Computed values

| Compound | Symmetry | Functional | Variation of the optical absorption onset with polarisation [eV] | Electronic contribution to the relative permittivity at the independent-particle level | Photovoltaic efficiency limit for an absorber thickness of 500 nm [%] | α(589 nm) [per μm] |
|---|---|---|---|---|---|---|
| Cd$_{3}$Te$_{2}$S | P3m1, no. 156 | r2SCAN with independent particles and HSE06's gap | 0.50 | 6.71 | 26.9 | 3.49 |